Simulation summary

| Crystal | Symmetry | System | Method | Remark | Result |
|---|---|---|---|---|---|
| ordered Cd0.2Zn0.8S | P3m1 | V_Zn center, 1b site (1/3, 2/3, 0.1) | r²SCAN with HSE06 band edges | further charges may be stable | number of unpaired spins in charge state +2 0.00; number of unpaired spins in charge state -1 1; number of unpaired spins in charge state -2 0.00 |
| Ag2GaAlS4 | I-4 | Cr_Ga center | r²SCAN with HSE06 band edges | - | number of unpaired spins in charge state +1 2; number of unpaired spins in charge state 0 3; number of unpaired spins in charge state -1 4 |
| Pb2ZrTiO6 | R3m | Ru_Ti center | r²SCAN with HSE06 band edges | - | number of unpaired spins in charge state -2 0.00 |
| Ag2MgSnS4 | I-4 | Mg on Sn's site | r²SCAN with HSE06 band edges | further charges may be stable | number of unpaired spins in charge state 0 2; number of unpaired spins in charge state -1 1; number of unpaired spins in charge state -2 0.00 |